{"compound": "Zr2FeRuCo8", "space_group": "P-4m2", "method": "DFT-r2SCAN", "remark": "another spin order may be lower", "magnetic moment [μB/formula unit]": 16.49}
{"compound": "BaYbFe4O7", "space_group": "I-4", "method": "mTASK", "remark": "4f moments left out; another spin order may be lower", "net moment per formula unit [μB]": 18.00}